DFT results

- orthorhombic BaCu₇Zn₅ [Imm2, No. 44]: DFT (r2SCAN) resistivity–mean free path product along the worst axis 13.4 ×10⁻¹⁶ Ω m²
- monoclinic SrY₂F₈ [C2/m, No. 12]: DFT (r2SCAN) average electron effective mass 1.20 m_0
- tetragonal Rb₂TlFeO₄ [I-4, No. 82]: PBEsol0 (remark: not the ground state) calculated bandgap energy 2.65 eV
- tetragonal NaAcTc₂O₈ [I-4, No. 82]: DFT (r2SCAN) principal component of the electric field gradient at the sodium site -0.028 ×10²¹ V/m², Na quadrupolar asymmetry parameter ηQ 0.00, magnitude of e²qQ/h at the Na site 0.071 MHz, highest ν_NQR(Na) 0.036 MHz, principal component of the electric field gradient at the actinium site -8.76 ×10²¹ V/m², Ac quadrupolar asymmetry parameter ηQ 0.00
- rhombohedral PaOSeI [R3m, No. 160]: r²SCAN+rVV10 splitting of the top two valence bands 0.00 eV
- orthorhombic W₃S₈O [Cmmm, No. 65]: DFT (r2SCAN) enthalpy of formation -0.17 eV per atom
- trigonal Hf₃TiP₄ [P3m1, No. 156]: DFT (r2SCAN) modulus of elasticity in shear 92.2 GPa, elastic modulus (E) 229 GPa, Poisson's ratio ν 0.24, ρ 8.45 g/cm3, bulk modulus B 148 GPa, elastic anisotropy index Aᵁ 0.58
- SrAs2 [P21/m]: r²SCAN+rVV10 R at λ = 450 nm 36 %, R at λ = 550 nm 35 %, R at λ = 633 nm 38 %, R at λ = 650 nm 39 %
- Sr2Ir4Ga3Sn [P-4m2]: DFT (r2SCAN) resistivity–mean free path product along the worst axis 36.0 ×10⁻¹⁶ Ω m²
- P42/mnm IrO2(101) on P21/c ZrO2(110): r²SCAN+rVV10 shortest interatomic distance across the interface 2.01 Å, interface dipole (ID) 1.11 eV
- AgZnGaTe3 [Cm]: r²SCAN+rVV10 calculated lowest direct bandgap 0.51 eV, calculated band gap with SOC 0.40 eV
- monoclinic PbMg₂CdZn₂Se₆ [Cm, No. 8]: WC hole effective mass (harmonic mean over directions) 1.290 m_0
- InGa7Te2Se6 [P3m1], at 2 GPa: r²SCAN+D3(BJ) (V − V0)/V0 -5.566 %
- orthorhombic Rb₂HfSeS₂ [Cmcm, No. 63]: r²SCAN+rVV10 energy above the convex hull 0.0 meV/atom, energy of cohesion 4.57 eV per atom, ρ 4.42 g/cm3, spin-orbit-corrected formation energy per atom -1.702 eV per atom
- petzite Ag₃AuTe₂: DFT (r2SCAN) average Bader volume of Ag 19.7 Å^3, average Bader volume of Au 23.2 Å^3, average Bader volume of Te 30.6 Å^3
- K3La(O2)3 [P213], (111) surface: DFT (r2SCAN) (remark: may be polar) specific surface energy 0.54 J/m2